{"formula": "Ti4CrMn6Fe", "sg": "R-3m", "xc": "r2SCAN", "conventional cell volume (hexagonal axes, 36 atoms) [Å³]": 500.0}
{"formula": "Zn2Al7", "sg": "P-31m", "xc": "AM05", "conventional cell volume (Z = 1) [Å³]": 142.0}
{"formula": "K3NiO3", "sg": "C2/m", "xc": "r²SCAN+rVV10", "conventional cell volume [Å³]": 475.2, "number of formula units Z": 4}
{"formula": "Ir7Cd", "sg": "Immm", "xc": "PBEsol", "conventional cell volume [Å³]": 232.6, "number of atoms in the cell": 16}
{"formula": "WRh3", "sg": "Pm-3m", "xc": "HSE06", "conventional cell volume [Å³]": 55.48, "number of formula units Z": 1}
{"formula": "(Te2S2)(SO3F)2", "sg": "P-1", "xc": "HSE06+D3", "conventional cell volume [Å³]": 248.5, "number of atoms in the cell": 14}
{"formula": "La3Ga4Ge4", "sg": "P2/m", "xc": "r2SCAN", "conventional cell volume (Z = 1) [Å³]": 258.3}
{"formula": "CaAu2GeS4", "sg": "I222", "xc": "PET-OMat-S (machine-learned potential)", "conventional cell volume [Å³]": 414.1, "number of formula units Z": 2}
{"formula": "RhPtZnSn", "sg": "Pmmm", "xc": "MS0", "conventional cell volume [Å³]": 60.86, "number of atoms in the cell": 4, "volume per atom [Å³]": 15.21}
{"formula": "Ag2As2S3Te3", "sg": "Cm", "xc": "PBEsol", "conventional cell volume [Å³]": 490.5, "number of atoms in the cell": 20}
{"formula": "CsNaPb2Br6", "sg": "P4/mmm", "xc": "PBE", "conventional cell volume [Å³]": 431.9, "number of formula units Z": 1}
{"formula": "HfWO5", "sg": "Pm", "xc": "PET-OMat-S (machine-learned potential)", "conventional cell volume [Å³]": 99.91, "number of atoms in the cell": 7}
{"formula": "Ca8Pd7", "sg": "Pm-3m", "xc": "r2SCAN", "conventional cell volume (15 atoms) [Å³]": 345.6, "volume per atom [Å³]": 23.04}
{"formula": "Be2CuGaS4", "sg": "I-42m", "xc": "PET-MAD-S 1.6 (machine-learned potential)", "conventional cell volume [Å³]": 263.2, "number of formula units Z": 2}
{"formula": "Ta6MoW4Fe", "sg": "Imm2", "xc": "HSE06", "conventional cell volume [Å³]": 391.7, "number of atoms in the cell": 24, "volume per atom [Å³]": 16.32}
{"formula": "Cs2Cd2AsBr3", "sg": "P-4m2", "xc": "r²SCAN+rVV10", "conventional cell volume (8 atoms) [Å³]": 279.6, "volume per atom [Å³]": 34.95}